At the r²SCAN level, spinel Na2MoO4 shows a magnetic moment of 0.00 μB per formula unit.